| formula | symmetry | method | result |
|---|---|---|---|
| SrCaNCl | #187 | DFT-PBEsol | incompressibility 58 GPa |
| RaCrO4 | I41/a | DFT (r2SCAN) | separation between the self-trapped electron level and the bottom of the conduction band 1.84 eV; electron self-trapping energy 0.83 eV |